Simulation summary

compound & space group & case & method & remark & result \\
\hline
Cr5InSe8 & C2/m & - & DFT-r2SCAN & - & ratio of bulk modulus to shear modulus 1.79; longitudinal wave velocity 4.07 km/s; transverse elastic wave velocity v_t 2.30 km/s; average acoustic velocity 2.56 km/s; T_Debye 274 K; κ_ph,min 0.62 W m-1 K-1 \\
orthorhombic GaAgS2 & - & cobalt on the gallium site (Co_Ga) & DD-RSH-CAM & - & E(0/−) - E_VBM 0.24 eV; E_CBM - E(0/−) 2.71 eV \\
AlAu2P3S12 & P-42m & - & rev-vdW-DF2 & - & atomic volume 27.2 Å³ per atom \\
RuV3Ta2 & R-3m & - & DFT-r2SCAN & - & g(E_F) 0.69 per eV per atom \\
HgSrBaSb2 & Cmc21 & - & r²SCAN shifted to the HSE06 gap + SOC & - & long-wavelength index of refraction 3.58; ε_inf 12.8; 589 nm refractive index 4.37; birefringence Δn at long wavelengths 0.220; optical anisotropy Δn (589 nm) 0.193; energy at which direct absorption first reaches 1 per micrometre 0.61 eV \\
Pd10YBa & Pmmm & - & DFT-r2SCAN & - & average net Bader charge per Ba atom 1.31 e; average net Bader charge per Y atom 1.91 e; average net Bader charge per Pd atom -0.32 e \\
SrCu4As2 & P42/mnm & neutral Sr vacancy, 28-atom cell & HSE12s & - & density of states within about 0.4 eV of the Fermi energy 0.203 states/eV per atom \\
MoNb6Ti & Cmmm & - & DFT-r2SCAN & - & atomic volume 17.6 Å³ per atom \\
AlZn2CuSe4 & I-42m & aluminum vacancy (V_Al) & r²SCAN with HSE06 band edges & further charges may be stable & E(2−/3−) - E_VBM 1.70 eV; E_CBM - E(2−/3−) 0.54 eV \\
PtLiF5 & C2/c & - & DFT-r2SCAN & - & E_above_hull 44 meV per atom; cohesive energy per atom 3.65 eV atom⁻¹; density 5.27 g cm⁻³; ΔE_f with SOC -2.004 eV atom⁻¹ \\
AlCoHf & P-62m & - & DFT-r2SCAN & - & imaginary dielectric function ε_2 (interband only) at 3 eV 17; imaginary dielectric function ε_2 (interband only) at 5 eV 8.5 \\
monoclinic CrS & - & - & B3LYP & - & calculated direct gap E_g^dir 2.64 eV \\